DFT results

| compound | symmetry | method | remark | result |
|---|---|---|---|---|
| K4PtNiH4 | P4/mmm | MACE-MPA-0 (machine-learned potential) | - | volume of the conventional unit cell (Z = 1) 212.1 Å³ |
| Sn2Ti2Ga2O9 | Pbcn | r²SCAN | - | cell volume (Z = 4) 822.0 Å³ |
| YMnNiGe2 | F222 | HSE06 | doubtful | cell volume V (20 atoms) 344.2 Å³ |
| NbLaBaO5 | Pna2_1 | r²SCAN | - | cell volume V 467.5 Å³; number of atoms in the cell 32; volume per atom 14.61 Å³ |
| VRh3 | Pm-3m | r²SCAN | - | unit cell volume 53.74 Å³; number of formula units Z 1 |
| SrCsSb | P4/nmm | r²SCAN+rVV10 | - | cell volume 283.0 Å³; number of formula units Z 2 |
| CuSb | P21/m | PBEsol | - | volume of the unit cell (Z = 2) 72.90 Å³ |
| Mn2LiF7 | C2/c | PBE+U | - | unit cell volume 490.0 Å³; number of atoms in the cell 40 |